First-principles data

DFT (r2SCAN) run on FeGaNi₂ [P4/mmm, No. 123] finished: energy above hull = 50 meV/atom, cohesive energy = 4.41 eV/atom, states at Fermi level = 0.39 per eV per atom, unenhanced Sommerfeld coefficient = 3.68 mJ/(mol K²), density = 8.65 g/cm³
DFT (r2SCAN) run on AgHf₄Pd [P4/mmm, No. 123] finished: energy above hull = 2 meV/atom, cohesive energy = 5.71 eV/atom, states at Fermi level = 0.60 per eV per atom, unenhanced Sommerfeld coefficient = 8.46 mJ/(mol K²), density = 12.93 g/cm³, formation energy with spin-orbit coupling = -0.308 eV/atom
DFT (r2SCAN) run on NbMo6Cr [Amm2] finished: energy above hull = 74 meV/atom, cohesive energy = 5.44 eV/atom, states at Fermi level = 0.44 per eV per atom, unenhanced Sommerfeld coefficient = 8.24 mJ/(mol K²), density = 9.67 g/cm³
r2SCAN+rVV10 run on AsMn₂Te₂ [R-3m, No. 166] finished: energy above hull = 68 meV/atom, cohesive energy = 3.38 eV/atom, states at Fermi level = 0.39 per eV per atom, unenhanced Sommerfeld coefficient = 4.55 mJ/(mol K²), density = 6.38 g/cm³, formation energy with spin-orbit coupling = -0.387 eV/atom